* C₁₂H₁₂Br₂CdN₂O₂ (P1̄), conduction electrons: r2SCAN + spin-orbit coupling Seebeck coefficient at 600 K and a carrier concentration of 1e+18 cm⁻³ -682 μV K⁻¹, Seebeck coefficient at 600 K and a carrier concentration of 1e+19 cm⁻³ -483 μV K⁻¹, Seebeck coefficient at 600 K and a carrier concentration of 1e+20 cm⁻³ -286 μV K⁻¹, Seebeck coefficient at 600 K and a carrier concentration of 1e+21 cm⁻³ -88 μV K⁻¹
* CrO₃ (chromic anhydride) (Pmc2₁): r2SCAN+rVV10 heat of formation -1.61 eV atom⁻¹; vs experiment: CrO3 (Ama2): formation enthalpy -578 kJ/mol (298 K)
* K₃Ag₃Bi₂ (R3̄m): r2SCAN+rVV10 energy spacing of the two uppermost valence bands 0.00 eV
* cubic MgAl₂O₄ (100)/orthorhombic Sr₂Ta₂O₇ (010) interface, fit 2: r2SCAN+rVV10 with HSE06 band edges valence-band offset (film minus the substrate) 0.174 eV, conduction-band offset (film minus the substrate) 3.09 eV
* BaSn₂Te₃ (P3̄m1): r2SCAN meta-GGA calculated lowest direct bandgap 0.903 eV
* BiGaO2 (P21): r2SCAN+rVV10 density ρ 8.42 g cm⁻³, formation energy with respect to competing phases 116 meV per atom, cohesive energy Ec 4.34 eV atom⁻¹, density of states at the Fermi energy 0.10 per eV per atom
* RbLiInI₃ (P2₁/m): r2SCAN+rVV10 centroid of the occupied I 5p PDOS (E_VBM = 0) -1.96 eV
* Li₂CrZrS₄ (P2/m): HSE06 hybrid DFT calculated electronic band gap 0.00 eV
* TaNb₂Se₄ (C2/m): r2SCAN meta-GGA 5d orbital population per Ta atom (occupied states) 4.0, EF-referenced center of mass of the occupied Ta 5d partial DOS -3.00 eV, 4d orbital population per Nb atom (occupied states) 4.2, EF-referenced center of mass of the occupied Nb 4d partial DOS -2.68 eV, 4p orbital population per Se atom (occupied states) 4.4, EF-referenced center of mass of the occupied Se 4p partial DOS -4.30 eV
* NiPtAl (I4mm): r2SCAN meta-GGA ε1 at 633 nm -4.1, Im(ε) at 633 nm 12
* TaCoNiAl (F4̄3m), 1/1 superlattice: HSE06 hybrid DFT heat of formation -0.28 eV atom⁻¹
* LaHg₃Al (I4mm), +0.5% (001) biaxial strain: HSE06 hybrid DFT D(E) averaged from about 0.2 eV below to about 0.2 eV above EF 0.337 states/eV per atom